| formula | symmetry | functional | result |
|---|---|---|---|
| BaW(PO4)2 | C2/m | r2SCAN+U | energy above the hull (EAH) 0.0 meV atom⁻¹; ρ$_{calc}$ 4.97 g/cm³ |
| CsTl2AgI4 | Cmcm | r2SCAN+rVV10 | energy above the hull (EAH) 33 meV atom⁻¹; cohesive energy 2.67 eV per atom; ρ$_{calc}$ 5.61 g/cm³; ΔH$_{f}$ (incl. SOC) -0.811 eV per atom |
| monoclinic Na$_{4}$CdGe$_{2}$Se$_{6}$ | No. 5 | DFT-r2SCAN | energy above the hull (EAH) 1 meV atom⁻¹; cohesive energy 3.11 eV per atom; ρ$_{calc}$ 4.25 g/cm³ |
| C2H18CdN2O12S2 | P-1 | r2SCAN+rVV10 | energy above the hull (EAH) 53 meV atom⁻¹; cohesive energy 3.91 eV per atom; ρ$_{calc}$ 2.25 g/cm³ |